Computed values

We ran HSE06 on interstitial Hf in Hf3ZrO8 (space group P-1) and found that its (+/0) charge transition level above the VBM is 4.60 eV, its (+/0) charge transition level below the CBM is 0.91 eV, its (0/-) charge transition level above the VBM is 5.05 eV, its (0/-) charge transition level below the CBM is 0.46 eV, its (-/2-) charge transition level above the VBM is 5.21 eV and its (-/2-) charge transition level below the CBM is 0.31 eV.
When the germanium self-interstitial (Ge_i) in BeGeN2 (space group Pna2_1) is calculated with r2SCAN with HSE06 band edges (remark: further charges may be stable), the (-/3-) charge transition level above the VBM is 4.50 eV and the (-/3-) charge transition level below the CBM is 0.53 eV.
When interstitial N in Hf2ON2 (space group P1) is calculated with r2SCAN with HSE06 band edges (remark: further charges may be stable), the (-/3-) charge transition level above the VBM is 1.65 eV and the (-/3-) charge transition level below the CBM is 1.51 eV.
We ran DD-RSH-CAM on a vacant oxygen site (Va_O) in tetragonal hafnium oxide (remark: further charges may be stable) and found that its (2+/0) charge transition level above the VBM is 5.30 eV and its (2+/0) charge transition level below the CBM is 2.10 eV.
We ran HSE06 on an interstitial hydrogen atom (H_i) in BaSc2Si3O10 (space group P2_1/m) and found that its (+/-) charge transition level above the VBM is 4.35 eV and its (+/-) charge transition level below the CBM is 2.49 eV.
When Zr on Sc's site in Sc3GaTe6 (space group Cmc21) (site 4a at 0 0.09 0) is calculated with DD-RSH-CAM (remark: further charges may be stable), the (+/0) charge transition level above the VBM is 1.02 eV and the (+/0) charge transition level below the CBM is 0.03 eV.
We ran r2SCAN with HSE06 band edges on Zr on Y's site in YSc3O6 (space group P21/m) (remark: further charges may be stable) and found that its (+/0) charge transition level above the VBM is 3.72 eV and its (+/0) charge transition level below the CBM is 0.55 eV.
When a lithium-for-mercury substitution (Li_Hg) in Hg2CdZnS4 (space group I-42m) is calculated with HSE06, the (+/-) charge transition level above the VBM is 0.36 eV and the (+/-) charge transition level below the CBM is 1.01 eV.
We ran r2SCAN with HSE06 band edges on F on O's site in Ba(OH)Br (space group Pnma) and found that its (+/-) charge transition level above the VBM is 3.70 eV and its (+/-) charge transition level below the CBM is 2.05 eV.
When an yttrium–titanium defect pair (Y_Zr–Ti_Zr) in monoclinic zirconia is calculated with HSE06 (remark: the host may rearrange around Ti_Zr–Y_Zr(+1)), the (+/0) charge transition level above the VBM is 0.32 eV and the (+/0) charge transition level below the CBM is 4.89 eV.
When electrons trapped by the film itself in glassy Si0.3333O0.6667 (mean over sites) is calculated with r²SCAN (remark: the same calculation in HSE06 failed its lab check; a learned potential made the glass), the (0/-) charge transition level above the VBM is 6.68 eV, the (-/2-) charge transition level above the VBM is 5.88 eV and the (0/2-) charge transition level above the VBM is 6.28 eV.
We ran HSE06 on a magnesium-for-sodium substitution (Mg_Na) in NASICON-type NaHf2(AsO4)3 and found that its (+/-) charge transition level above the VBM is 4.36 eV and its (+/-) charge transition level below the CBM is 1.84 eV.
When interstitial H in SrAl2O4 (space group P21) is calculated with DD-RSH-CAM, the (+/-) charge transition level above the VBM is 5.89 eV and the (+/-) charge transition level below the CBM is 2.40 eV.
We ran r²SCAN on a phosphorus–lithium defect pair (P_N–Li_Ga) in gallium nitride (remark: Li_Ga–P_N(+2) can rearrange into a lower defect; Li_Ga–P_N can rearrange into a lower defect) and found that its (2+/-) charge transition level above the VBM is 0.67 eV.
We ran HSE06 on an arsenic–arsenic defect pair (As_B–As_B) in cubic boron arsenide (space group F-43m) and found that its (3+/2+) charge transition level above the VBM is 0.37 eV, its (3+/2+) charge transition level below the CBM is 1.46 eV, its (2+/+) charge transition level above the VBM is 0.72 eV, its (2+/+) charge transition level below the CBM is 1.11 eV, its (+/0) charge transition level above the VBM is 1.00 eV and its (+/0) charge transition level below the CBM is 0.83 eV.
We ran r2SCAN+rVV10 with HSE06 band edges on a nickel-for-magnesium substitution (Ni_Mg) in MgCd2ZnSe4 (space group I-4) and found that its (+/0) charge transition level above the VBM is 0.43 eV, its (+/0) charge transition level below the CBM is 1.80 eV, its (0/-) charge transition level above the VBM is 2.04 eV and its (0/-) charge transition level below the CBM is 0.19 eV.
When the oxygen self-interstitial (O_i) in Bi4Ta2O11 (space group P-1) is calculated with r2SCAN with HSE06 band edges (remark: further charges may be stable), the (2+/-) charge transition level above the VBM is 0.93 eV, the (2+/-) charge transition level below the CBM is 3.13 eV, the (-/2-) charge transition level above the VBM is 1.09 eV and the (-/2-) charge transition level below the CBM is 2.97 eV.
We ran DD-RSH-CAM on a vacant oxygen site (Va_O) in tetragonal lead titanate (space group P4mm) (site 1b at 0.5 0.5 0.84) (remark: further charges may be stable) and found that its (2+/+) charge transition level above the VBM is 2.20 eV and its (+/0) charge transition level above the VBM is 3.35 eV.
We ran DD-RSH-CAM on a niobium-on-copper antisite (Nb_Cu) in sulvanite Cu3NbTe4 (space group P-43m) and found that its (+/0) charge transition level above the VBM is 0.61 eV, its (+/0) charge transition level below the CBM is 1.02 eV, its (0/-) charge transition level above the VBM is 1.27 eV and its (0/-) charge transition level below the CBM is 0.36 eV.
When a phosphorus-for-sulfur substitution (P_S) in Ag2TeS3 (space group Cc) (site 4a at 0.28 0.13 0.64) is calculated with r2SCAN with HSE06 band edges, the (2+/+) charge transition level above the VBM is 0.28 eV, the (2+/+) charge transition level below the CBM is 1.99 eV, the (+/-) charge transition level above the VBM is 0.78 eV and the (+/-) charge transition level below the CBM is 1.49 eV.
We ran HSE06 on an indium-on-copper antisite (In_Cu) in chalcopyrite copper indium diselenide (space group I-42d) (remark: further charges may be stable) and found that its (2+/+) charge transition level above the VBM is 0.84 eV, its (2+/+) charge transition level below the CBM is 0.02 eV, its (+/0) charge transition level above the VBM is 0.86 eV and its (+/0) charge transition level below the CBM is 0.00 eV.
When an aluminum-for-magnesium substitution (Al_Mg) in MgGa2SiAs4 (space group I-42m) is calculated with r2SCAN with HSE06 band edges, the (+/0) charge transition level above the VBM is 1.54 eV and the (+/0) charge transition level below the CBM is 0.01 eV.
When Cl on O's site in C28H20Br2HgN8O2 (space group P-1) is calculated with r2SCAN+rVV10 with HSE06 band edges (remark: further charges may be stable), the (+/0) charge transition level above the VBM is 0.82 eV and the (+/0) charge transition level below the CBM is 1.68 eV.
When an yttrium-on-gallium antisite (Y_Ga) in yttrium gallium garnet (Y3Ga5O12) (site 16a at 0 0 0) is calculated with r2SCAN with HSE06 band edges, the (+/0) charge transition level above the VBM is 0.80 eV and the (+/0) charge transition level below the CBM is 4.55 eV.